TiFeRhPt in I-4m2 by r²SCAN -> Ti magnetic moment -0.36 μ_B, Fe magnetic moment 3.13 μ_B, Rh magnetic moment 0.34 μ_B, Pt magnetic moment 0.16 μ_B
Tl2NpO2F4 in C2/m by r²SCAN+U -> Np magnetic moment 0.81 μ_B, O magnetic moment -0.04 μ_B
Ti2VCo3 in P-3m1 by r²SCAN -> Ti magnetic moment -0.30 μ_B, V magnetic moment 1.06 μ_B
K6PuO6 in R-3 by r²SCAN -> Pu magnetic moment 2.13 μ_B, O magnetic moment -0.08 μ_B
CsMnTiBr6 in C2 by r²SCAN+U+rVV10 -> Mn magnetic moment 4.55 μ_B, Ti magnetic moment 0.90 μ_B
CaEuAu2Sb2 in P3m1 by r²SCAN+rVV10 -> Eu magnetic moment 6.88 μ_B
VNi12Sb3 in P4/mmm by r²SCAN -> V magnetic moment 0.21 μ_B
Co3Pd3Pt2 in Cmmm by r²SCAN -> Pt magnetic moment 0.41 μ_B